Simulation summary

HSE06 hybrid DFT predicts that TiGe$_7$O$_{16}$ (Immm, orthorhombic) has a volume of the unit cell of 451.7 Å³ and a number of formula units Z of 2.
MS1 gives ordered Sn$_{0.375}$Si$_{0.625}$ (P$\bar{4}$3m, cubic) a conventional cell volume of 203.1 Å³ and a number of atoms in the cell of 8.
MACE-MPA-0 (machine-learned potential) predicts that Al$_4$N$_3$P (I$\bar{4}$2m, tetragonal) has a cell volume V of 203.2 Å³, a number of formula units Z of 2 and a volume per atom of 12.70 Å³.
r2SCAN meta-GGA gives La3Ir3Si7 (Amm2) a unit cell volume (26 atoms) of 491.9 Å³ and a volume per atom of 18.92 Å³.
r2SCAN meta-GGA predicts that Ag$_2$ZrTeO$_6$ (R3, rhombohedral) has a unit-cell volume (hexagonal axes) of 418.5 Å³ and a number of formula units Z of 3.
r2SCAN meta-GGA predicts that Ti$_5$Mg$_3$ (Cmmm, orthorhombic) has a unit cell volume (16 atoms) of 295.5 Å³ and a volume per atom of 18.47 Å³.
HSE06 hybrid DFT predicts that bcc zirconium has a cell volume V (2 atoms) of 45.90 Å³.
DFT (PBE) predicts that lead hafnium oxide (I4/m, tetragonal) has a unit cell volume (Z = 8) of 711.8 Å³.
rev-vdW-DF2 predicts that AuBiH$_4$ (Cmmm, orthorhombic) has a volume of the unit cell (12 atoms) of 156.1 Å³.
DFT (PBE) gives aluminium arsenide a unit cell volume (8 atoms) of 188.4 Å³.
r2SCAN+rVV10 predicts that NaCl3 (Pnma) has a unit-cell volume (16 atoms) of 415.0 Å³.
r2SCAN meta-GGA predicts that CdGa$_4$Bi$_4$Se (R3m, rhombohedral) has a conventional cell volume (hexagonal axes) of 943.5 Å³ and a number of atoms in the cell of 30.